crystal & space group & theory & result \\
\hline
LaIr₂Zn₂ & I4/mmm & vdW-DF2 & volume of the unit cell 205.6 Å³; number of atoms in the cell 10 \\
Cs₂MgGe₃Se₈ & P2₁2₁2₁ & HSE06+D3 & volume of the unit cell 1640 Å³; number of formula units Z 4 \\
Co₃GaC & Pm3̄m & BLYP & volume of the unit cell 54.93 Å³; number of formula units Z 1 \\
Hf3WO8 & C222 & r2SCAN & volume of the unit cell (24 atoms) 324.8 Å³ \\